Simulation summary

Formula; Space group; Method; Result
monoclinic Mg-Rh-Cu compound MgRh6Cu; C2/m; r²SCAN; "stiffness matrix element C44 138 GPa; stiffness matrix element C55 92.5 GPa; stiffness matrix element C66 133 GPa; stiffness matrix element C15 -28.5 GPa; stiffness matrix element C25 -4.7 GPa; stiffness matrix element C35 31.1 GPa"
tetragonal Ca2Ge2Bi; P4/mbm; r²SCAN+rVV10; "stiffness matrix element C11 97.0 GPa; stiffness matrix element C12 47.4 GPa; stiffness matrix element C13 20.9 GPa; stiffness matrix element C33 103 GPa; stiffness matrix element C44 25.6 GPa; stiffness matrix element C66 30.3 GPa"
LaP5; P21/m; r²SCAN; "stiffness matrix element C11 77.1 GPa; stiffness matrix element C12 35.6 GPa; stiffness matrix element C13 37.9 GPa; stiffness matrix element C22 156 GPa; stiffness matrix element C23 37.1 GPa; stiffness matrix element C33 122 GPa"
Ba2YAg5Se6; C2/m; r²SCAN+rVV10; "stiffness matrix element C44 14.8 GPa; stiffness matrix element C55 21.5 GPa; stiffness matrix element C66 28.3 GPa; stiffness matrix element C15 5.5 GPa; stiffness matrix element C25 -1.1 GPa; stiffness matrix element C35 15.9 GPa"